First-principles data

r2SCAN+rVV10 gives C28H24CoN6O8 (P-1, No. 2) a nearest-neighbour Co–O distance of 2.07 Å.